Simulation summary

Calculations on a missing S atom in wurtz-kesterite Ag2CdSnS4 (lattice site 2a (0.37 0.15 1.0), growth environment most favourable for its incorporation) with r²SCAN+rVV10 with HSE06 band edges (remark: further charges may be stable) yield a formation energy (charge +2, Fermi level at VBM) of 0.88 eV, a formation energy (charge +1, Fermi level at VBM) of 1.59 eV and a formation energy (charge 0, Fermi level at VBM) of 1.32 eV. With r²SCAN with HSE06 band edges, we obtain for N on O's site in BaTe4O9 (C2/c) (site 8f at 0.01 0.5 0.06, in the growth that favours it most) (remark: further charges may be stable) a formation energy (charge +2, Fermi level at VBM) of 1.46 eV, a formation energy (charge +1, Fermi level at VBM) of 3.26 eV and a formation energy (charge -1, Fermi level at VBM) of 4.74 eV. With r²SCAN+rVV10 with HSE06 band edges, we obtain for substitutional Dy on the Sr site in monoclinic Sr2ZnBiP (P21/m) (Wyckoff 2e, fractional coordinates (0.23, 0.25, 0.97), defect formation energy minimized over allowed chemical potentials) a formation energy (charge +1, Fermi level at VBM) of 0.79 eV and a formation energy (charge 0, Fermi level at VBM) of 1.45 eV. With r²SCAN with HSE06 band edges, we obtain for a missing Ba atom in tetragonal BaSi2P2 (P42mc) (lattice site 2a (0 0 0), growth environment most favourable for its incorporation) (remark: further charges may be stable) a formation energy (charge -2, Fermi level at VBM) of 1.81 eV.